First-principles data

CoMn4O8 (space group C2/m) was studied in HSE06 hybrid DFT, where its theoretical Eg^dir equals 1.89 eV.
SrAu4Bi4 (space group I4/m) was studied in HSE06 hybrid DFT (remark: doubtful: it includes the strain energy of another functional's geometry), where its ΔEf equals -0.24 eV atom⁻¹.